DFT results

- Al3S4 in Fd-3m: r2SCAN with the coupling to phonons electronic heat capacity coefficient calculated with r2SCAN, after any correction for spin-orbit interaction 5.24 mJ/(mol K²)
- Y2Tc3Rh in P63/mmc, spin-orbit: if heavy: r2SCAN with the coupling to phonons electronic heat capacity coefficient calculated with r2SCAN, after any correction for spin-orbit interaction 11.84 mJ/(mol K²)
- Hf3InN in Cmcm: Eliashberg theory (on r2SCAN's linear response, with PBEsol's spin-orbit correction) electronic heat capacity coefficient calculated with r2SCAN, after any correction for spin-orbit interaction 6.74 mJ/(mol K²), anisotropic Eliashberg Tc with the r2SCAN functional (incl. SOC correction, if any) 0.1 K, λ 0.36, r2SCAN-based isotropic Migdal–Eliashberg critical temperature corrected for spin-orbit interaction where applicable 0.1 K, clean-limit λL (r2SCAN, SOC-corrected where applicable) 62 nm, clean-limit coherence length (r2SCAN, with any SOC correction) 4158 nm
- Sc3SbTe2 in P-3m1: Eliashberg theory (on r2SCAN's linear response, with PBEsol's spin-orbit correction) electronic heat capacity coefficient calculated with r2SCAN, after any correction for spin-orbit interaction 13.46 mJ/(mol K²), anisotropic Eliashberg Tc with the r2SCAN functional (incl. SOC correction, if any) 1.2 K, λ 0.51, superconducting transition temperature from isotropic Eliashberg theory 1.0 K, relative spread of the superconducting gap over the Fermi surface (r2SCAN, with any SOC correction) 65 %, clean-limit λL (r2SCAN, SOC-corrected where applicable) 56 nm
- ThB2C in R-3m: Eliashberg theory (on r2SCAN's linear response, with PBEsol's spin-orbit correction) electronic heat capacity coefficient calculated with r2SCAN, after any correction for spin-orbit interaction 1.91 mJ/(mol K²), anisotropic Eliashberg Tc with the r2SCAN functional (incl. SOC correction, if any) 0.0 K, λ 0.27, r2SCAN-based isotropic Migdal–Eliashberg critical temperature corrected for spin-orbit interaction where applicable 0.0 K, electron–phonon coupling constant times mean square phonon energy (r2SCAN, including any spin–orbit correction) 670 meV², ω_log (r2SCAN, with any SOC correction) 32.8 meV
- Zr3GaO in Cmcm: r2SCAN with the coupling to phonons electronic heat capacity coefficient calculated with r2SCAN, after any correction for spin-orbit interaction 8.61 mJ/(mol K²)
- La2CuGe3 in P-6m2: r2SCAN with the coupling to phonons electronic heat capacity coefficient calculated with r2SCAN, after any correction for spin-orbit interaction 9.97 mJ/(mol K²)
- LaAg2Zn3 in P6/mmm: r2SCAN with the coupling to phonons electronic heat capacity coefficient calculated with r2SCAN, after any correction for spin-orbit interaction 10.39 mJ/(mol K²)